Calculated properties

DFT-r2SCAN predicts that BaSr2Al (#123) has a states at the Fermi level of 0.63 per eV per atom.
r2SCAN+rVV10 gives YPt2(100) deposited on zirconium carbide (100) a work of separation of 2.61 J/m², a shortest distance across of 2.09 Å and a contact potential of 0.519 eV.
DFT-r2SCAN gives Ba2V2Te2O11 (#11) a field gradient Vzz (Te) of -57.8 ×10²¹ V/m² and a field gradient's asymmetry (Te) of 0.28.
DFT-r2SCAN predicts that Sr2Ir2Ge2B (#12) has a mean Bader basin volume (Sr) of 18.9 Å³, a mean Bader basin volume (Ir) of 25.9 Å³, a mean Bader basin volume (Ge) of 23.1 Å³ and a mean Bader basin volume (B) of 11.0 Å³.
DFT-r2SCAN gives BaCu2O4 (#128) a mean surface energy of the equilibrium shape of 0.53 J/m², a share of the equilibrium shape on its main form of face of 84 %, a flatness of the equilibrium shape of 1, an elongation of the equilibrium shape of 3.23 and a formation energy of a 5 nm particle of -1.304 eV per atom.
DFT-HSE06 gives Ca3STe2 (#164) a theoretical band gap of 2.21 eV.
r2SCAN+rVV10 gives Eu2HI2F (#115) an energy above hull of 2 meV/atom, a cohesive energy of 4.03 eV/atom, a density of 6.34 g/cm³ and a formation energy with spin-orbit coupling of -2.193 eV/atom.
DFT-PBEsol predicts that Ti2Fe3Al (#166) has a volume of 12.8 Å³/atom.
r2SCAN+rVV10 gives GaPSe4 (#14) an electron mass (along b) of 0.71 m_e, an electron mass (at 14° from a) of 0.91 m_e and an electron mass (at 14° from the normal to the ab plane) of 2.1 m_e.
DFT-HSE06 predicts that interstitial H in amorphous ZnSnO3 (mean over sites) (remark: this method failed its lab check; a learned potential made the glass; only 1 of 6 sites gave a value) has a transition level above valence band (+1/-1) of 3.39 eV and a transition level below conduction band (+1/-1) of -0.89 eV.
r2SCAN+U gives Sr2NpZrO6 (#12) a quadrupole coupling size (Zr) of 10.0 MHz and a highest NQR line (Zr) of 3.01 MHz.
DFT-r2SCAN predicts that TiRhGe (P-62m) has a formation energy of -0.82 eV/atom.